First-principles data

MgSiO2(CO3) [P1]; r²SCAN+rVV10; formation enthalpy -2.5 eV per atom
Ag-Ga-Al compound AgGaAl [P3m1]; r2SCAN meta-GGA; shear modulus μ 39.8 GPa; Young's modulus E 104 GPa; negative ratio of transverse to axial strain 0.31; D_calc 6.79 g cm⁻³; bulk modulus B 88.6 GPa; universal anisotropic index 0.73
Ag-Zn compound Ag5Zn7 [C2/m]; r2SCAN meta-GGA; cell volume per atom 15 Å^3/atom
La-Pd-Ag compound La4Pd2Ag5 [P2/m]; r2SCAN meta-GGA; real part of the dielectric function at 633 nm -5.5; imaginary part of the relative permittivity at 633 nm 12
CsNa2Au3Sb2 (cesium sodium gold antimonide) [R-3m], 121Sb Mössbauer parameters; r²SCAN+rVV10; chemical isomer shift of antimony with respect to InSb 0.43 mm/s; Sb Mössbauer quadrupole coupling constant e²qQ -2.40 mm/s; EFG tensor eigenvalue V_zz for Sb 5.46 ×10²¹ V/m²; Sb quadrupolar asymmetry parameter η_Q 0.00
Y-Au-Cd compound Y4Au3Cd [P4/mmm]; r2SCAN meta-GGA (remark: without LO-TO splitting); highest optical phonon frequency at Γ 175 cm^-1
Ca-Ni-Al compound CaNi2Al9 [I41/amd]; r2SCAN meta-GGA; interband ε_2 at 0.5 eV 122; interband ε_2 at 0.75 eV 104; interband ε_2 at 1 eV 66; interband ε_2 at 1.25 eV 52; interband ε_2 at 1.5 eV 43; interband ε_2 at 2 eV 28
ilmenite-type CuVO3 [R-3], point defect Vac_{O}; r²SCAN with HSE06 band edges (remark: further charges may be stable); N_unpaired (q = +2) 0.00; N_unpaired (q = +1) 1
Y-Pt-Ga compound YPtGa5 [P4/mmm]; r2SCAN meta-GGA; CIE 1976 lightness 81; CIELAB a* -2; colour coordinate b* 1; CIE 1976 a,b chroma 2
Be2Si2AsP3 [C2]; HSE06+SOC; intrinsic conductivity per unit relaxation time (σ/τ) along the best-conducting principal axis at T = 900 K 0.00032 ×10¹⁸ per Ω m s; second-largest eigenvalue of the σ/τ tensor at zero doping and 900 K 0.00027 ×10¹⁸ per Ω m s; electrical conductivity divided by relaxation time (undoped, third-best conducting axis, 900 K) 0.00025 ×10¹⁸ per Ω m s
Lu-Sc-Ga compound Lu4ScGa5 [P4/mmm]; r2SCAN meta-GGA; D_calc 8.884 g cm⁻³; average nearest-neighbour interatomic distance 2.970 angstrom; lattice parameter along the a axis 3.442 angstrom; lattice constant c 17.25 angstrom; average nearest-neighbor distance at the 12-coordinate Ga site 3.127 angstrom
Pd2PtAg [R3m]; r2SCAN meta-GGA; Pd spin moment magnitude (with SOC) 0.15 μB; Pt spin moment magnitude (with SOC) 0.16 μB; spin contribution to the total magnetic moment with SOC 0.45 μB per formula unit
AuBiS2 [R-3m], -1.5% biaxial strain in the (0001) plane; WC; E_strained − E_unstrained 1.802 meV atom⁻¹; mean biaxial stress (tension positive) -0.677 GPa
YPtGa2 [Cmcm]; r2SCAN meta-GGA; n(Ga 4p) per atom summed over filled states 2.3; normalized first moment of the occupied Ga 4p projected density of states about E_F -3.19 eV
V-Pd-Pt compound V2Pd8Pt [C2/m]; r2SCAN meta-GGA; average atomic basin volume of vanadium from Bader analysis 10.0 Å3; average atomic basin volume of palladium from Bader analysis 15.5 Å3; average atomic basin volume of platinum from Bader analysis 17.3 Å3
BaAg2SbTe4 [I222]; r²SCAN+rVV10; ħω_p (intraband, unscreened) 1.98 eV; smallest principal value of unscreened ħω_p 1.65 eV; lowest plasmon energy 12.58 eV; α_s (opaque sample) 65 %; visible light transmittance of a 10 nm film 45 %; spectral extent of optical hyperbolicity 0.00 eV
MgCdSi2Sb4 [I-4]; HSE06 hybrid DFT; formation enthalpy -0.1 eV per atom
Gd-Rh-Zn compound Gd3RhZn2 [P4/mmm]; DFT (PBEsol); polycrystalline shear wave velocity 1.826 km/s; Debye characteristic temperature from elastic data 219.4 K
La3Sb5O12 [I-43m]; r2SCAN meta-GGA (remark: without LO-TO splitting); highest optical phonon frequency at Γ 677 cm^-1
jadeite (NaAlSi2O6) [C2/c], (110) surface, ending in O over AlO, from the bulk band edges; HSE06 hybrid DFT; E_vac − E_CBM 1.3 eV
MgCd [Pmma]; r2SCAN meta-GGA; EFG tensor eigenvalue V_zz for Mg -0.09 ×10²¹ V/m²; Mg quadrupolar asymmetry parameter η_Q 0.53; magnitude of e²qQ/h at the Mg site 0.443 MHz; maximum magnesium nuclear quadrupole resonance (NQR) frequency 0.127 MHz; EFG tensor eigenvalue V_zz for Cd 1.78 ×10²¹ V/m²; Cd quadrupolar asymmetry parameter η_Q 0.10
Y-Rh-Pd-Ga compound YRhPd2Ga4 [R-3m]; r2SCAN meta-GGA; interband ε_2 at 0.5 eV 61; interband ε_2 at 0.75 eV 62; interband ε_2 at 1 eV 28; interband ε_2 at 1.25 eV 20; interband ε_2 at 1.5 eV 16; interband ε_2 at 2 eV 14
Na2HgF4 (sodium mercury fluoride) [C2/m], (010) slab, 8.5 Å thick; HSE06 hybrid DFT; E_vac − E_CBM 3.5 eV
NaAc2FeO6 (sodium actinium iron oxide) [Fm-3m]; DFT (PBEsol) (remark: not the ground state; doubtful); directional harmonic mean hole mass ⟨1/m_h*⟩⁻¹ 3.050 m_0
MgAgZn2 [I4/mmm]; DFT (PBEsol); lowest Γ-point phonon frequency excluding acoustic modes (imaginary reported as negative) 117.3 cm^-1; phonon contribution to the basal-plane electrical resistivity at 300 K 5.755 μΩ-cm; phonon-limited electrical resistivity ρ_c at 300 K 10.47 μΩ-cm; e-ph coupling constant 0.321; electronic MFP λ_e (T = 300 K) 16.72 nm
Bi4Ru2O11 [P-1], at 300 K; r2SCAN meta-GGA; third- to second-order force ratio F_3/F_2 in percent at classical thermal displacements 15; % of heat-carrying phonon scattering from 4ph processes 10; coherence contribution to lattice thermal conductivity in percent 35
ZrTaAlC [P-3m1]; r2SCAN meta-GGA; interband ε_2 at 3 eV 18; interband ε_2 at 5 eV 11
Sr-In compound Sr3In11 [Immm]; r2SCAN meta-GGA; spectral extent of optical hyperbolicity 0.00 eV; ⟨ε_2^inter⟩ (800–2500 nm) 46
CuVO2 (copper vanadium oxide) [R-3m], temperature: 300, grain: 50; Boltzmann equation in PET-OMat, on a structure that the potential relaxed and DFT didn't; average phonon thermal conductivity at 300 K from Boltzmann transport with an ML potential 17.09 W/m-K; lattice thermal conductivity (LTC) along the highest-LTC direction, MLFF-based BTE, 300 K 23.52 W/m-K; lowest directional lattice thermal conductivity at 300 K from the Boltzmann transport equation with a machine-learning interatomic potential 13.88 W/m-K; anisotropy factor κ_lat(max)/κ_lat(min) at T = 300 K from the BTE with MLIP force constants 1.69; average isotopically pure lattice thermal conductivity at 300 K (BTE, machine-learning potential) 17.20 W/m-K; mean frequency-normalised phonon linewidth at 300 K from MLIP-based Boltzmann transport 5.34 %
Sr2Fe3O3Se2 [Pbam], (010) slab, Se termination above Sr; r2SCAN meta-GGA; change in distance of the outermost Se atoms from the slab midplane on relaxation 0.01 angstrom
Hf2SnS4Se2 [P-3m1]; MGGAC; computed energy band gap 1.2 eV
MgZn3Se4 [I-42m], (102) surface; r2SCAN meta-GGA; surface energy 0.4 J m⁻²